Simulation summary

silicon dioxide (SiO<sub>2</sub>) (space group P6<sub>3</sub>22, #182) | MACE-MPA-0 (machine-learned potential) | unit cell volume 195.2 Å³ | number of formula units Z 4
orthorhombic MgGeN2 (space group Pna21) | r2SCAN+rVV10 | unit cell volume (Z = 4) 187.0 Å³ | volume per atom 11.69 Å³
calcium zirconium nitride CaZrN<sub>2</sub> (space group R-3m, #166) | r2SCAN meta-GGA | unit-cell volume (hexagonal axes, Z = 3) 159.4 Å³
lithium copper aluminum telluride LiCuAl<sub>2</sub>Te<sub>4</sub> (space group I-4, #82) | r2SCAN+rVV10 | volume of the unit cell (Z = 2) 449.9 Å³ | volume per atom 28.12 Å³
RbO2F2 (space group C2/m) | DFT (PBEsol) | cell volume 204.3 Å³ | number of atoms in the cell 10 | volume per atom 20.43 Å³
ScIn2AlN4 (space group Cmmm) | SevenNet-0 (machine-learned potential) | volume of the unit cell 187.0 Å³ | number of formula units Z 2
tin silicide Sn<sub>3</sub>Si (space group P-4m2, #115) | BLYP | volume of the conventional unit cell 138.2 Å³ | number of formula units Z 1
cubic perovskite cesium calcium chloride (space group Pm-3m, #221) | r2SCAN meta-GGA | unit cell volume (5 atoms) 158.2 Å³
kieserite-type FeSO<sub>4</sub>·H<sub>2</sub>O | r2SCAN+U | unit cell volume (Z = 4) 367.6 Å³
AgZn<sub>3</sub>SbO<sub>6</sub> (space group R-3c, #167) | SevenNet-l3i5 (machine-learned potential) | unit-cell volume (hexagonal axes) 855.1 Å³ | number of formula units Z 6
lithium ruthenate (Li<sub>2</sub>RuO<sub>3</sub>) (space group Immm, #71) | MACE-MPA-0 (machine-learned potential) | conventional cell volume 109.4 Å³ | number of atoms in the cell 12 | volume per atom 9.118 Å³
CaNiIn<sub>2</sub> intermetallic (space group Cmcm, #63) | MACE-MPA-0 (machine-learned potential) | conventional cell volume (Z = 4) 350.1 Å³
gallium tin oxide Ga<sub>4</sub>Sn<sub>3</sub>O<sub>12</sub> (space group P-1, #2) | r2SCAN+rVV10 | cell volume V (38 atoms) 403.6 Å³
sodium strontium lanthanum selenide NaSr<sub>2</sub>LaSe<sub>4</sub> (space group P2/m, #10) | MS1 | volume of the unit cell (8 atoms) 238.9 Å³ | volume per atom 29.86 Å³
titanium chromium aluminum carbide TiCrAlC (space group P-3m1, #164) | DFT (PBE) | volume of the conventional unit cell 99.72 Å³ | number of formula units Z 2 | volume per atom 12.46 Å³
lanthanum hexaboride (LaB<sub>6</sub>) (space group Pm-3m, #221) | DFT (PBEsol) | cell volume V 70.45 Å³ | number of formula units Z 1 | volume per atom 10.06 Å³
barium nickel rhodium fluoride Ba<sub>2</sub>NiRhF (space group R3m, #160) | r2SCAN+rVV10 | unit cell volume (hexagonal axes, Z = 3) 379.1 Å³
metallic rhodium (Rh) | revPBE | unit-cell volume 57.33 Å³ | number of atoms in the cell 4
barium strontium tungsten oxide BaSrW<sub>2</sub>O<sub>8</sub> (space group I-4m2, #119) | DFT (PBEsol) | volume of the conventional unit cell (24 atoms) 428.2 Å³ | volume per atom 17.84 Å³
IrMn (space group P4/mmm) | BEEF-vdW | unit-cell volume 26.89 Å³ | number of atoms in the cell 2
CdMn23F48 (space group P1) | r2SCAN+U | unit cell volume (Z = 1) 936.0 Å³
hafnium(IV) nitride (Hf<sub>3</sub>N<sub>4</sub>) (space group C2/m, #12) | r2SCAN+rVV10 | volume of the unit cell 182.4 Å³ | number of atoms in the cell 14 | volume per atom 13.03 Å³
CoAl<sub>2</sub> intermetallic (space group P-62m, #189) | r2SCAN meta-GGA | volume of the conventional unit cell (Z = 3) 114.7 Å³
calcium lithium phosphide CaLi<sub>4</sub>P<sub>2</sub> (space group C2/m, #12) | PET-OMat-S (machine-learned potential) | unit cell volume 232.1 Å³ | number of atoms in the cell 14 | volume per atom 16.58 Å³